## AgInTe₂ in P3m1
PBEsol results
volume of the unit cell (Z = 1): 132.9 Å³